* LuNaO2 (R-3m, #166): DFT-PBE cell volume (hexagonal axes) 162.2 Å³, number of formula units Z 3